Calculated properties

Task: estimate the GFN1-xTB (tight binding) result for monoclinic PbSi<sub>3</sub>C<sub>2</sub>Ge<sub>2</sub> (space group Cm, No. 8).
Answer: unit-cell volume (16 atoms) 304.8 Å³

Task: estimate the SevenNet-0+D3(BJ) (machine-learned potential) result for trigonal In<sub>2</sub>Ga<sub>2</sub>SSe<sub>3</sub> (space group P3m1, No. 156).
Answer: unit-cell volume 211.2 Å³, number of formula units Z 1 and volume per atom 26.41 Å³

Q: What does PBEsol give for orthorhombic IrCo<sub>6</sub> (space group Cmcm, No. 63)?
A: The unit-cell volume (28 atoms) is 328.4 Å³.

Task: estimate the r2SCAN result for tetragonal AgSbH<sub>6</sub> (space group I4/mmm, No. 139).
Answer: unit-cell volume 205.5 Å³, number of atoms in the cell 16 and volume per atom 12.84 Å³

Q: What does PBEsol give for cubic Ni<sub>2</sub>AuPb (space group Fm-3m, No. 225)?
A: The unit-cell volume (16 atoms) is 239.3 Å³.

Q: What does r2SCAN give for rhombohedral GeTe?
A: The unit-cell volume (hexagonal axes) is 166.0 Å³ and the number of atoms in the cell is 6.

Q: What does LDA give for LuScNb2O8 (space group I-4m2)?
A: The unit-cell volume (Z = 2) is 312.9 Å³.

Q: What does LDA give for monoclinic Hg<sub>3</sub>ZnTe<sub>4</sub> (space group Pm, No. 6)?
A: The unit-cell volume is 258.2 Å³ and the number of atoms in the cell is 8.

Task: estimate the rev-vdW-DF2 result for A15 Mo<sub>3</sub>Sn (space group Pm-3n, No. 223).
Answer: unit-cell volume (Z = 2) 132.2 Å³ and volume per atom 16.52 Å³

Q: What does r²SCAN+rVV10 give for orthorhombic FrLaMnSe<sub>3</sub> (space group Cmcm, No. 63)?
A: The unit-cell volume is 806.6 Å³ and the number of atoms in the cell is 24.

Task: estimate the MACE-MPA-0 (machine-learned potential) result for rhombohedral Hf<sub>4</sub>Ti<sub>3</sub>N<sub>7</sub> (space group R-3m, No. 166).
Answer: unit-cell volume (hexagonal axes) 454.2 Å³ and number of formula units Z 3

Task: estimate the r2SCAN result for tetragonal Bi<sub>2</sub>FeO<sub>6</sub> (space group P4<sub>2</sub>/mnm, No. 136).
Answer: unit-cell volume (18 atoms) 234.7 Å³ and volume per atom 13.04 Å³

Task: estimate the r2SCAN result for tetragonal Pt<sub>2</sub>NbAl (space group P4/mmm, No. 123).
Answer: unit-cell volume 60.88 Å³ and number of atoms in the cell 4

Q: What does rev-vdW-DF2 give for tetragonal CsBrF (space group I4/mmm, No. 139)?
A: The unit-cell volume (12 atoms) is 364.8 Å³.

Task: estimate the r2SCAN result for cubic HgTe (space group F-43m, No. 216).
Answer: unit-cell volume 283.9 Å³ and number of formula units Z 4

Q: What does PET-MAD-S 1.6 (machine-learned potential) give for tetragonal Sc<sub>5</sub>Au<sub>4</sub>In (space group P4/mmm, No. 123)?
A: The unit-cell volume (Z = 1) is 201.1 Å³.

Q: What does GAM give for Pt5Cu3 (space group P4/mmm)?
A: The unit-cell volume is 116.8 Å³ and the number of atoms in the cell is 8.

Task: estimate the r2SCAN result for rhombohedral ScHfP<sub>2</sub> (space group R-3m, No. 166).
Answer: unit-cell volume (hexagonal axes) 218.8 Å³ and number of atoms in the cell 12

Q: What does r²SCAN+D3(BJ)-ATM give for LaRh2B2C (space group I4/mmm)?
A: The unit-cell volume is 154.5 Å³ and the number of atoms in the cell is 12.

Q: What does r²SCAN+rVV10 give for Na5TeCl3 (space group Cm)?
A: The unit-cell volume is 487.6 Å³, the number of atoms in the cell is 18 and the volume per atom is 27.09 Å³.

Q: What does r2SCAN give for hexagonal CaPt<sub>3</sub>Cu<sub>2</sub> (space group P6/mmm, No. 191)?
A: The unit-cell volume is 101.4 Å³ and the number of formula units Z is 1.

Task: estimate the r²SCAN+U result for monoclinic Ca<sub>3</sub>Mn<sub>2</sub>WO<sub>9</sub> (space group P2<sub>1</sub>/c, No. 14).
Answer: unit-cell volume 687.0 Å³ and number of formula units Z 4

Task: estimate the LDA result for AlMo (space group P4/mmm).
Answer: unit-cell volume 29.34 Å³ and number of formula units Z 1

Task: estimate the HSE06 result for orthorhombic Al<sub>4</sub>NAs<sub>3</sub> (space group Amm2, No. 38).
Answer: unit-cell volume (16 atoms) 306.5 Å³

Task: estimate the OFR2 result for Ag2Cu (space group P4/nmm).
Answer: unit-cell volume 89.91 Å³ and number of formula units Z 2

Task: estimate the vdW-DF result for D03 Mg<sub>3</sub>Y (space group Fm-3m, No. 225).
Answer: unit-cell volume 398.7 Å³ and number of atoms in the cell 16

Task: estimate the r2SCAN result for orthorhombic FrAgO<sub>2</sub> (space group Cmcm, No. 63).
Answer: unit-cell volume 407.0 Å³, number of atoms in the cell 16 and volume per atom 25.43 Å³

Task: estimate the optB86b-vdW result for tetragonal RbMg<sub>4</sub>Sb<sub>3</sub> (space group P4/mmm, No. 123).
Answer: unit-cell volume 246.0 Å³, number of formula units Z 1 and volume per atom 30.74 Å³

Task: estimate the r2SCAN result for wurtzite LiCl.
Answer: unit-cell volume 81.02 Å³ and number of formula units Z 2

Task: estimate the SevenNet-0 (machine-learned potential) result for monoclinic BaSrLaBiO<sub>6</sub> (space group Cm, No. 8).
Answer: unit-cell volume 341.4 Å³ and number of formula units Z 2

Q: What does PBE give for tetragonal LaSnPd<sub>2</sub> (space group P4/mmm, No. 123)?
A: The unit-cell volume (Z = 1) is 87.40 Å³.

Task: estimate the r2SCAN result for orthorhombic ZnGa<sub>2</sub>SiN<sub>4</sub> (space group Cmc2<sub>1</sub>, No. 36).
Answer: unit-cell volume 345.6 Å³, number of atoms in the cell 32 and volume per atom 10.80 Å³